First-principles data

Hf2Zr2RuRh3 (space group P1) by AM05 (remark: doubtful: it includes the strain energy of another functional's geometry) -> energy relative to the Amm2 ordering with 40% unlike pairs 27.44 meV/atom